Computed values

HSE predicts that MgTiTeO6 (P42nm) has a calculated minimum direct energy gap of 3.60 eV.
HSE predicts that PdK2As2 (Cmcm, orthorhombic) has a calculated minimum direct energy gap of 1.59 eV.
HSE predicts that TiCdBaSe4 (I-4, tetragonal) has a calculated minimum direct energy gap of 1.80 eV.
HSE predicts that HfZrN2I2 (Pmm2) has a calculated minimum direct energy gap of 2.38 eV.